When TiGeSi in C2/c is calculated with r2SCAN meta-GGA, the shear modulus is 105 GPa, the Young's modulus is 251 GPa, the Poisson ratio is 0.19, the density is 5.52 g/cm³, the hydrostatic bulk modulus is 132 GPa and the universal anisotropy index is 0.31.
When carbon incorporated on the oxygen sublattice in alpha-V$_{2}$O$_{5}$ in Pmmn (under growth conditions most conducive to the defect, on the 2a site at (0.25, 0.25, 0.01)) is calculated with r2SCAN+rVV10 with HSE06 band edges (remark: further charges may be stable), the formation energy with Fermi level at valence band top (charge +4) is -4.50 eV and the formation energy with Fermi level at valence band top (charge +3) is -2.85 eV.
When ordered Al$_{0.5}$In$_{0.5}$P$_{0.25}$As$_{0.25}$Sb$_{0.5}$ in Cm is calculated with BEEF-vdW, the lowest optical phonon at the zone centre (negative if imaginary) is 36.74 cm⁻¹.
We ran PET-OMat-S (machine-learned potential) on VIr$_{2}$Co in Pmmn and found that its volume is 13 Å³ per atom.
When Cs$_{3}$NbCl$_{7}$ in P4/mbm is calculated with HSE06 hybrid DFT, the sizes of the largest moments within atomic spheres (Nb) is 0.63 μB.
We ran r2SCAN+rVV10 on a ZnSiAs$_{2}$(100) [I$\bar{4}$2d]/BeTe(100) [F$\bar{4}$3m] junction, coincidence cell 2 and found that its work of separation is 2.39 J/m² and its shortest distance across is 2.24 Å.
When TaVCo$_{2}$ in P4/mmm is calculated with r2SCAN meta-GGA, the interband ε2 (3 eV) is 27 and the interband ε2 (5 eV) is 13.
We ran r2SCAN meta-GGA on Ta$_{2}$CrRu in P4/mmm (remark: metallic, and in good metals electrons carry most of the heat) and found that its bulk over shear modulus is 2.20, its longitudinal sound speed is 5.42 km/s, its transverse sound speed is 2.88 km/s, its mean sound speed is 3.22 km/s, its Debye temperature is 387 K and its minimum lattice thermal conductivity is 1.0 W/(m K).
When Ti$_{6}$BSi$_{2}$ in P$\bar{6}$2m is calculated with DFT (PBEsol), the resistivity from phonons at 300 K (in the basal plane) is 66.00 μΩ cm, the resistivity from phonons at 300 K (along c) is 13.52 μΩ cm, the electron-phonon coupling constant λ is 0.198 and the electrons' mean free path at 300 K is 6.222 nm.
We ran rVV10 on CuZnSb in Cmcm and found that its lowest optical phonon at the zone centre (negative if imaginary) is 47.00 cm⁻¹.
When Na$_{3}$TaSe$_{2}$S$_{2}$ in Fmm2 is calculated with r2SCAN+rVV10, the formation energy is -1.2 eV per atom.
We ran r2SCAN+rVV10 on C$_{18}$H$_{14}$ClN$_{3}$O$_{3}$ in P$\bar{1}$ and found that its formation energy is -0.2 eV per atom.